Calculated properties

Tb2Ni2Zn in No. 71, (101) face, outermost layer Zn, subsurface Tb and, on the other side, outermost layer Tb, subsurface 2 Ni by DFT-r2SCAN => mean surface energy 1.45 J/m², mean tensile surface stress averaged over directions 1.3 N/m
BaAu2InSn in No. 129, (001) face, outermost layer In, subsurface 2 Au and, on the other side, outermost layer Ba, subsurface Au by DFT-r2SCAN => mean surface energy 0.79 J/m², mean tensile surface stress averaged over directions 0.6 N/m
thiospinel CuIr2S4 in No. 227, (100) face, outermost layer Cu, subsurface 2 S and, on the other side, outermost layer 2 S, subsurface 2 Ir by DFT-r2SCAN => mean surface energy 0.92 J/m², mean tensile surface stress averaged over directions -0.8 N/m
HfNiIrAl in F-43m, (111) surface, ending in half a plane of Ni over Hf and, on the other side, ending in half a plane of Ni over Al by DFT-r2SCAN => mean surface energy 2.06 J/m², mean tensile surface stress averaged over directions 2.6 N/m
ZrTiNi2Cu2Al2 in No. 115, (100) face, outermost layer TiNiCuAl, subsurface ZrNiCuAl and, on the other side, outermost layer ZrNiCuAl, subsurface TiNiCuAl by DFT-r2SCAN => mean surface energy 1.95 J/m², mean tensile surface stress averaged over directions 2.4 N/m
Sc5BSe4 in No. 87, (101) face, outermost layer Sc, subsurface Se and, on the other side, outermost layer Se, subsurface Sc by DFT-r2SCAN => mean surface energy 1.07 J/m², mean tensile surface stress averaged over directions 0.9 N/m
AgCr2Te4 in No. 227, (111) face, outermost layer Cr, subsurface Ag and, on the other side, outermost layer Ag, subsurface 3 Te by r²SCAN+rVV10 => mean surface energy 0.71 J/m², mean tensile surface stress averaged over directions 0.3 N/m
SrIrGe3 in No. 107, (001) face, outermost layer half a plane of Ge, subsurface 2 Ge and, on the other side, outermost layer half a plane of Ge, subsurface Sr by DFT-r2SCAN => mean surface energy 1.24 J/m², mean tensile surface stress averaged over directions -0.1 N/m